DFT results

When BaV13O18 (P1, #1) is calculated with r2SCAN+U, the single-crystal elastic constant C44 is 83.6 GPa, the single-crystal elastic constant C55 is 105 GPa, the single-crystal elastic constant C66 is 91.0 GPa, the single-crystal elastic constant C14 is -2.4 GPa, the single-crystal elastic constant C15 is -4.8 GPa and the single-crystal elastic constant C16 is -0.2 GPa.